First-principles data

Crystal; Method; Remark; Phonon entropy at 300 K [k_B per atom]; Zero-point energy [meV per atom]
non-crystalline arsenic-tellurium-sulfur (22 at.% As, 49 at.% Te and 29 at.% S); r2SCAN+rVV10; a learned potential made the glass; 5.22; 25.9
non-crystalline germanium-tellurium-selenium (15 at.% Ge, 35 at.% Te and 50 at.% Se); r2SCAN+rVV10; a learned potential made the glass; 5.42; 23.4